Calculated properties

Calculations on B20 cobalt monosilicide with r²SCAN yield a unit cell volume of 84.21 Å³ and a number of formula units Z of 4.